Calculated properties

Formula & Space group & System & Theory & Remark & Result \\
\hline
BTe & R3̄m & electron carriers & r2SCAN + spin-orbit coupling & - & thermopower S with 1e+18 carriers/cm³ at 600 K -660 μV/K; thermopower S with 1e+19 carriers/cm³ at 600 K -464 μV/K; thermopower S with 1e+20 carriers/cm³ at 600 K -280 μV/K; thermopower S with 1e+21 carriers/cm³ at 600 K -125 μV/K \\
BiMgO₅V & P2₁/c & electron carriers & r2SCAN + spin-orbit coupling & The electrons are so heavy that they may hop rather than move in bands, which the calculation assumes & thermopower S with 1e+18 carriers/cm³ at 600 K -771 μV/K; thermopower S with 1e+19 carriers/cm³ at 600 K -573 μV/K; thermopower S with 1e+20 carriers/cm³ at 600 K -374 μV/K; thermopower S with 1e+21 carriers/cm³ at 600 K -174 μV/K \\
InS₃Y & P2₁/m & electron carriers & r2SCAN + spin-orbit coupling & - & thermopower S with 1e+18 carriers/cm³ at 600 K -570 μV/K; thermopower S with 1e+19 carriers/cm³ at 600 K -372 μV/K; thermopower S with 1e+20 carriers/cm³ at 600 K -184 μV/K; thermopower S with 1e+21 carriers/cm³ at 600 K -64 μV/K \\
tetragonal F₂HK & - & electron carriers & HSE06 + spin-orbit coupling & - & thermopower S with 1e+18 carriers/cm³ at 600 K -510 μV/K; thermopower S with 1e+19 carriers/cm³ at 600 K -314 μV/K; thermopower S with 1e+20 carriers/cm³ at 600 K -136 μV/K \\
Ca2Mg(PO4)2·2H2O & P-1 & electrons & HSE06 + spin-orbit coupling & - & thermopower S with 1e+18 carriers/cm³ at 600 K -488 μV/K; thermopower S with 1e+19 carriers/cm³ at 600 K -293 μV/K; thermopower S with 1e+20 carriers/cm³ at 600 K -120 μV/K \\
S₂TlY & R3̄m & electron carriers & HSE06 + spin-orbit coupling & - & thermopower S with 1e+18 carriers/cm³ at 600 K -675 μV/K; thermopower S with 1e+19 carriers/cm³ at 600 K -477 μV/K; thermopower S with 1e+20 carriers/cm³ at 600 K -281 μV/K; thermopower S with 1e+21 carriers/cm³ at 600 K -108 μV/K \\
C₆H₈AgIN₂ & P1̄ & electron carriers & r2SCAN + spin-orbit coupling & - & thermopower S with 1e+18 carriers/cm³ at 600 K -694 μV/K; thermopower S with 1e+19 carriers/cm³ at 600 K -496 μV/K; thermopower S with 1e+20 carriers/cm³ at 600 K -298 μV/K; thermopower S with 1e+21 carriers/cm³ at 600 K -107 μV/K \\
Ba₆OS₂Se₃ & C2/m & electron carriers & r2SCAN + spin-orbit coupling & - & thermopower S with 1e+18 carriers/cm³ at 600 K -586 μV/K; thermopower S with 1e+19 carriers/cm³ at 600 K -390 μV/K; thermopower S with 1e+20 carriers/cm³ at 600 K -205 μV/K; thermopower S with 1e+21 carriers/cm³ at 600 K -63 μV/K \\
ZnIn2TeSe3 & P1 & holes & r2SCAN + spin-orbit coupling & - & thermopower S with 1e+18 carriers/cm³ at 600 K 545 μV/K; thermopower S with 1e+19 carriers/cm³ at 600 K 351 μV/K; thermopower S with 1e+20 carriers/cm³ at 600 K 181 μV/K; thermopower S with 1e+21 carriers/cm³ at 600 K 81 μV/K \\
CaLa₂Te₄ & I4̄2d & electron carriers & r2SCAN + spin-orbit coupling & - & thermopower S with 1e+18 carriers/cm³ at 600 K -617 μV/K; thermopower S with 1e+19 carriers/cm³ at 600 K -423 μV/K; thermopower S with 1e+20 carriers/cm³ at 600 K -255 μV/K; thermopower S with 1e+21 carriers/cm³ at 600 K -123 μV/K \\
CaAgSb & Pnma & holes & r2SCAN + spin-orbit coupling & The undoped crystal's own electrons and holes change the coefficient by 10 μV/K or more up to 10¹⁸ per cm³ at 300 K, up to 10¹⁹ at 600 K and up to 10¹⁹ at 900 K, and the second set's often at heavier doping and lower temperature too. Those values hang on the gap, and on giving electrons and holes the same relaxation time. r2SCAN usually makes a gap too narrow. HSE06 gives these bands a gap of 0.33 eV & thermopower S with 1e+18 carriers/cm³ at 600 K 46 μV/K; thermopower S with 1e+19 carriers/cm³ at 600 K 114 μV/K; thermopower S with 1e+20 carriers/cm³ at 600 K 73 μV/K \\
Ca2MgMoO6 & P21/c & holes & r2SCAN + spin-orbit coupling & The holes are so heavy that they may hop rather than move in bands, which the calculation assumes & thermopower S with 1e+18 carriers/cm³ at 600 K 890 μV/K; thermopower S with 1e+19 carriers/cm³ at 600 K 692 μV/K; thermopower S with 1e+20 carriers/cm³ at 600 K 494 μV/K; thermopower S with 1e+21 carriers/cm³ at 600 K 298 μV/K \\
BaZn3V2O8(OH)2 & R-3m & holes & HSE06 + spin-orbit coupling & - & thermopower S with 1e+18 carriers/cm³ at 600 K 766 μV/K; thermopower S with 1e+19 carriers/cm³ at 600 K 568 μV/K; thermopower S with 1e+20 carriers/cm³ at 600 K 370 μV/K; thermopower S with 1e+21 carriers/cm³ at 600 K 178 μV/K \\
Ga₂Mg₂S₃Se₂ & P3̄m1 & holes in the valence band & HSE06 + spin-orbit coupling & - & thermopower S with 1e+18 carriers/cm³ at 600 K 703 μV/K; thermopower S with 1e+19 carriers/cm³ at 600 K 505 μV/K; thermopower S with 1e+20 carriers/cm³ at 600 K 308 μV/K; thermopower S with 1e+21 carriers/cm³ at 600 K 115 μV/K \\
MgZnO2 & P3m1 & electrons & r2SCAN + spin-orbit coupling & - & thermopower S with 1e+18 carriers/cm³ at 600 K -424 μV/K; thermopower S with 1e+19 carriers/cm³ at 600 K -232 μV/K; thermopower S with 1e+20 carriers/cm³ at 600 K -81 μV/K \\
Bi₃STe₂ & P3̄m1 & holes in the valence band & HSE06 + spin-orbit coupling & - & thermopower S with 1e+20 carriers/cm³ at 600 K 74 μV/K; thermopower S with 1e+21 carriers/cm³ at 600 K 19 μV/K \\
GaLa₅Te₈ & I4̄ & holes in the valence band & r2SCAN + spin-orbit coupling & The undoped crystal's own electrons and holes change the coefficient by 10 μV/K or more up to 10¹⁸ per cm³ at 900 K, and the second set's often at heavier doping and lower temperature too. Those values hang on the gap, and on giving electrons and holes the same relaxation time. r2SCAN usually makes a gap too narrow. HSE06 gives these bands a gap of 1.38 eV & thermopower S with 1e+18 carriers/cm³ at 600 K 646 μV/K; thermopower S with 1e+19 carriers/cm³ at 600 K 448 μV/K; thermopower S with 1e+20 carriers/cm³ at 600 K 252 μV/K; thermopower S with 1e+21 carriers/cm³ at 600 K 70 μV/K \\
Ca6Te5Se & C2/m & electrons & HSE06 + spin-orbit coupling & - & thermopower S with 1e+18 carriers/cm³ at 600 K -570 μV/K; thermopower S with 1e+19 carriers/cm³ at 600 K -372 μV/K; thermopower S with 1e+20 carriers/cm³ at 600 K -184 μV/K; thermopower S with 1e+21 carriers/cm³ at 600 K -50 μV/K \\
BiAlS3 & P21/c & holes & HSE06 + spin-orbit coupling & - & thermopower S with 1e+18 carriers/cm³ at 600 K 710 μV/K; thermopower S with 1e+19 carriers/cm³ at 600 K 513 μV/K; thermopower S with 1e+20 carriers/cm³ at 600 K 320 μV/K; thermopower S with 1e+21 carriers/cm³ at 600 K 147 μV/K \\
Bi3AsS6 & P21/m & electrons & r2SCAN + spin-orbit coupling & The undoped crystal's own electrons and holes change the coefficient by 10 μV/K or more up to 10¹⁸ per cm³ at 600 K and up to 10¹⁹ at 900 K, and the second set's often at heavier doping and lower temperature too. Those values hang on the gap, and on giving electrons and holes the same relaxation time. r2SCAN usually makes a gap too narrow. HSE06 gives these bands a gap of 0.95 eV & thermopower S with 1e+18 carriers/cm³ at 600 K -475 μV/K; thermopower S with 1e+19 carriers/cm³ at 600 K -321 μV/K; thermopower S with 1e+20 carriers/cm³ at 600 K -139 μV/K; thermopower S with 1e+21 carriers/cm³ at 600 K -36 μV/K \\
C6H15NO8 & P21 & electrons & HSE06 + spin-orbit coupling & The electrons are so heavy that they may hop rather than move in bands, which the calculation assumes & thermopower S with 1e+18 carriers/cm³ at 600 K -750 μV/K; thermopower S with 1e+19 carriers/cm³ at 600 K -551 μV/K; thermopower S with 1e+20 carriers/cm³ at 600 K -352 μV/K; thermopower S with 1e+21 carriers/cm³ at 600 K -148 μV/K \\
SrZn(CN2)2 & Cmcm & electrons & r2SCAN + spin-orbit coupling & - & thermopower S with 1e+18 carriers/cm³ at 600 K -600 μV/K; thermopower S with 1e+19 carriers/cm³ at 600 K -403 μV/K; thermopower S with 1e+20 carriers/cm³ at 600 K -209 μV/K; thermopower S with 1e+21 carriers/cm³ at 600 K -64 μV/K \\
GeSe & R-3m & electrons & HSE06 + spin-orbit coupling & - & thermopower S with 1e+18 carriers/cm³ at 600 K -123 μV/K; thermopower S with 1e+19 carriers/cm³ at 600 K -210 μV/K; thermopower S with 1e+20 carriers/cm³ at 600 K -216 μV/K; thermopower S with 1e+21 carriers/cm³ at 600 K -75 μV/K \\
Be4Si2O7(OH)2 & Cmc21 & electrons & r2SCAN + spin-orbit coupling & - & thermopower S with 1e+18 carriers/cm³ at 600 K -500 μV/K; thermopower S with 1e+19 carriers/cm³ at 600 K -305 μV/K; thermopower S with 1e+20 carriers/cm³ at 600 K -129 μV/K \\
AuCu₂S₄Sb & I4̄2m & holes in the valence band & r2SCAN + spin-orbit coupling & The undoped crystal's own electrons and holes change the coefficient by 10 μV/K or more up to 10²⁰ per cm³ at 300 K, up to 10²⁰ at 600 K and up to 10²¹ at 900 K, and the second set's often at heavier doping and lower temperature too. Those values hang on the overlap, and on giving electrons and holes the same relaxation time. r2SCAN can close a real gap. HSE06 gives these bands a gap of 0.34 eV & thermopower S with 1e+18 carriers/cm³ at 600 K 8 μV/K; thermopower S with 1e+19 carriers/cm³ at 600 K 15 μV/K; thermopower S with 1e+20 carriers/cm³ at 600 K 74 μV/K; thermopower S with 1e+21 carriers/cm³ at 600 K 112 μV/K \\
RhTeY & F4̄3m & electron carriers & HSE06 + spin-orbit coupling & - & thermopower S with 1e+18 carriers/cm³ at 600 K -523 μV/K; thermopower S with 1e+19 carriers/cm³ at 600 K -341 μV/K; thermopower S with 1e+20 carriers/cm³ at 600 K -212 μV/K; thermopower S with 1e+21 carriers/cm³ at 600 K -81 μV/K \\
In₂S₃ & I4₁md & holes in the valence band & HSE06 + spin-orbit coupling & - & thermopower S with 1e+18 carriers/cm³ at 600 K 703 μV/K; thermopower S with 1e+19 carriers/cm³ at 600 K 505 μV/K; thermopower S with 1e+20 carriers/cm³ at 600 K 310 μV/K; thermopower S with 1e+21 carriers/cm³ at 600 K 128 μV/K \\
Zr2InC MAX phase & P63/mmc & electrons & r2SCAN + spin-orbit coupling & The undoped crystal's own electrons and holes change the coefficient by 10 μV/K or more up to 10²¹ per cm³ at 300 K, up to 10²¹ at 600 K and up to 10²¹ at 900 K, and the second set's often at heavier doping and lower temperature too. Those values, of which some even have their sign reversed, hang on the overlap, and on giving electrons and holes the same relaxation time. r2SCAN can close a real gap. HSE06 gives these bands no gap & thermopower S with 1e+18 carriers/cm³ at 600 K 8 μV/K; thermopower S with 1e+19 carriers/cm³ at 600 K 8 μV/K; thermopower S with 1e+20 carriers/cm³ at 600 K 8 μV/K; thermopower S with 1e+21 carriers/cm³ at 600 K 6 μV/K \\
PbFCl-type ClOTb & - & holes in the valence band & r2SCAN + spin-orbit coupling & - & thermopower S with 1e+18 carriers/cm³ at 600 K 792 μV/K; thermopower S with 1e+19 carriers/cm³ at 600 K 594 μV/K; thermopower S with 1e+20 carriers/cm³ at 600 K 399 μV/K; thermopower S with 1e+21 carriers/cm³ at 600 K 222 μV/K \\
Ga₁₃Nb₅ & Cmmm & electron carriers & r2SCAN + spin-orbit coupling & The undoped crystal's own electrons and holes change the coefficient by 10 μV/K or more up to 10²¹ per cm³ at 300 K, up to 10²¹ at 600 K and up to 10²¹ at 900 K, and the second set's often at heavier doping and lower temperature too. Those values, of which some even have their sign reversed, hang on the overlap, and on giving electrons and holes the same relaxation time. HSE06 gives these bands no gap & thermopower S with 1e+18 carriers/cm³ at 600 K 22 μV/K; thermopower S with 1e+19 carriers/cm³ at 600 K 22 μV/K; thermopower S with 1e+20 carriers/cm³ at 600 K 22 μV/K; thermopower S with 1e+21 carriers/cm³ at 600 K 22 μV/K \\
O₅S₂Ti₂Y₂ & I4/mmm & holes in the valence band & HSE06 + spin-orbit coupling & - & thermopower S with 1e+18 carriers/cm³ at 600 K 607 μV/K; thermopower S with 1e+19 carriers/cm³ at 600 K 410 μV/K; thermopower S with 1e+20 carriers/cm³ at 600 K 223 μV/K; thermopower S with 1e+21 carriers/cm³ at 600 K 107 μV/K \\
AlAsS₃ & C2/m & electron carriers & HSE06 + spin-orbit coupling & - & thermopower S with 1e+18 carriers/cm³ at 600 K -633 μV/K; thermopower S with 1e+19 carriers/cm³ at 600 K -435 μV/K; thermopower S with 1e+20 carriers/cm³ at 600 K -240 μV/K; thermopower S with 1e+21 carriers/cm³ at 600 K -73 μV/K \\